Calculated properties

Crystal & Symmetry & Functional & Bare plasma frequency ω_pl [eV] & Root-mean-square Fermi velocity [×10⁵ m/s] & Bulk resistivity × electron mean free path [×10⁻¹⁶ Ω m²] & ω_p,min [eV] & Largest principal value of ω_p [eV] & ρλ along the most favorable axis [×10⁻¹⁶ Ω m²] \\
\hline
CaSc2Ag3 & P4/mmm & r²SCAN & 4.61 & 4.95 & 12.3 & 3.48 & 5.08 & 10.6 \\